DFT results

HSE06 hybrid DFT predicts that YbI2 (ytterbium diiodide) (No. 164) has a theoretical band gap of 3.0 eV.
MN15-L gives Ga2Al2N3As (P3m1) (at 20 GPa) a theoretical band gap of 0.0 eV.